With DFT-r2SCAN, we obtain for Ca$_{2}$NiPt$_{4}$Ga$_{3}$ (P$\bar{4}$m2) a plasma energy of 3.48 eV, a root mean square (RMS) electron velocity on the Fermi surface of 4.11 ×10⁵ m/s, a product of electrical resistivity ρ and carrier mean free path λ of 17.9 ×10⁻¹⁶ Ω m², a min. plasma freq. of 2.85 eV, a maximum Drude plasma frequency of 3.76 eV and a resistivity–mean free path product along the best axis of 16.0 ×10⁻¹⁶ Ω m².